Within PBEsol, SrMnSi (P4/nmm, tetragonal) is found to have a unit-cell volume (Z = 2) of 139.0 Å³.

Within PBEsol, TaGe2 (P6222) is found to have a unit-cell volume (Z = 3) of 142.6 Å³.